First-principles data

PBEsol run on CrMoNi10 (I4/mmm) finished: energy of mixing from CrNi5 and MoNi5 in the P4/mmm structure = -5.963 meV/atom, Poisson's ratio (Hill average) = 0.306, longitudinal speed of sound in a polycrystal = 6.354 km/s, transverse speed of sound in a polycrystal = 3.357 km/s, elastic Debye temperature = 505.2 K